First-principles data

r2SCAN+rVV10 gives Pm-3m SmRh(110) on Pnma MoO3(100) (remark: this method failed a lab check: work of separation) a work of separation of 2.60 J/m².
r2SCAN+rVV10 predicts that Cu2CdGeSe4 (001) [I-42m] covered by AlAs (110) [F-43m], coincidence cell 2 has a work of separation of 0.411 J/m², a shortest distance across of 2.36 Å and an interface dipole of -0.160 eV.
r2SCAN+rVV10 gives the interface between CuPd (110) and CaCO3 (10−14) (remark: this method failed a lab check: a work of adhesion's change between two substrates) a work of separation of 0.720 J/m², a work of adhesion (at most twice the metal's surface energy) of 0.721 J/m² and a contact angle of 129 degrees.
r2SCAN+rVV10 gives AlSb (110) [F-43m] covered by Nb21S8 (110) [I4/m] (remark: this method failed a lab check: work of separation) a work of separation of 2.85 J/m².
r2SCAN+rVV10 gives Y3TaO7 (010) [C2221] covered by Nb3Te (100) [Pm-3n] (remark: this method failed a lab check: work of separation) a work of separation of 1.45 J/m².
r2SCAN+rVV10 predicts that LuS (100) [Fm-3m] covered by Na (100) [Im-3m] has a work of separation of 0.477 J/m², a shortest distance across of 2.81 Å and a contact potential of 0.291 eV.
r2SCAN+rVV10 gives MgPd (110) [Pm-3m] covered by Sr (10-11) [P63/mmc] a work of separation of 1.53 J/m², a shortest distance across of 2.89 Å and a contact potential of -1.66 eV.
r2SCAN+rVV10 gives P63/mmc MoSe2(0001) on Fm-3m GeTe(111) a work of separation of 0.33 J/m², a shortest distance across of 3.13 Å and an interface dipole of -0.04 eV.